Simulation summary

compound & symmetry & case & functional & remark & result \\
\hline
Ti$_{3}$GeO$_{8}$ & C222 & O-site F ($\mathrm{F_{O}}$), 8l Wyckoff site, x = 0.25, y = 0.46, z = 0.75 & HSE06 hybrid DFT & further charges may be stable & transition level above valence band (+1/0) 3.74 eV; transition level below conduction band (+1/0) 0.22 eV \\
CoMnTiGe & F$\bar{4}$3m & - & r2SCAN meta-GGA & - & energy of formation -0.33 eV per atom \\
Sc4Pt2Cu & R-3m & - & r2SCAN meta-GGA & - & resistivity times mean free path along worst axis 16.7 ×10⁻¹⁶ Ω m² \\
Al$_{2}$Ir$_{3}$Hf & P4/mmm & - & r2SCAN meta-GGA & - & absorption of a small sphere in water (400 to 700 nm) 13 μm²/μm³; absorption of a small sphere in water (700 to 1350 nm) 9.9 μm²/μm³ \\
Co$_{2}$Ti$_{2}$La & I4/mmm & - & r2SCAN meta-GGA & - & electrons per atom (filled shells, La 5d) 2.5; band centre from the Fermi level (filled shells, La 5d) -2.01 eV; electrons per atom (filled shells, La 4f) 0.2; band centre from the Fermi level (filled shells, La 4f) -1.47 eV; electrons per atom (filled shells, Ti 3d) 2.9; band centre from the Fermi level (filled shells, Ti 3d) -1.63 eV \\
RhFeSrP$_{2}$ & I$\bar{4}$m2 & - & r2SCAN meta-GGA & - & field gradient Vzz (Sr) -2.51 ×10²¹ V/m²; field gradient's asymmetry (Sr) 0.02; quadrupole coupling size (Sr) 18.5 MHz; highest NQR line (Sr) 3.08 MHz; field gradient Vzz (Fe) 2.65 ×10²¹ V/m²; field gradient's asymmetry (Fe) 0.21 \\
YAg3P2S8 & C2/c & - & r2SCAN meta-GGA & - & mean Bader charge (Ag) 0.48 e; mean Bader charge (Y) 2.04 e; mean Bader charge (P) 1.55 e; mean Bader charge (S) -0.82 e \\
AuCu$_{3}$Ba$_{4}$ & Pmm2 & - & r2SCAN meta-GGA & - & resistivity times mean free path along worst axis 32.9 ×10⁻¹⁶ Ω m² \\
Mn3Sb(PO4)4 & Cm & - & HSE06 hybrid DFT & - & calculated band gap 0.20 eV \\
Sr$_{3}$O$_{6}$As & Cmc2$_{1}$ & (010) surface plane, 2 O termination above O, As and 3 Sr, from the bulk band edges & r2SCAN meta-GGA & - & surface electron affinity 5.14 eV \\
RuCuP & F-43m & on the lattice of RuPdP & DFT (PBEsol) & - & lowest optical phonon at the zone centre (negative if imaginary) 190.6 cm⁻¹ \\
Os$_{2}$Ge$_{3}$ & Pbcn & - & r2SCAN shifted to the HSE06 gap & - & refractive index at long wavelengths 4.35; electronic permittivity 18.9; refractive index at 589 nm 6.04; birefringence at long wavelengths 0.166; birefringence at 589 nm 0.628; onset of direct absorption at 1 per μm 1.47 eV \\
RhNa$_{2}$SbSe$_{4}$ & P2$_{1}$/m & periodic 2/2 multilayer & r2SCAN meta-GGA & - & mean distance from Rh to its 6 nearest neighbours 2.550 Å; mean distance from Sb to its 6 nearest neighbours 2.873 Å \\
Y4Ge3 & I-43d & (100) surface, ending in 2 Y over 2 Ge & r2SCAN meta-GGA & - & work function 3.15 eV \\
Au$_{5}$Pd$_{2}$La$_{4}$ & P2/m & - & r2SCAN meta-GGA & - & permittivity at 633 nm (ε1) -3.0; permittivity at 633 nm (ε2) 12 \\
AgPt$_{3}$Ba$_{6}$ & P2$_{1}$/m & - & r2SCAN meta-GGA & - & resistivity times mean free path along worst axis 67.3 ×10⁻¹⁶ Ω m² \\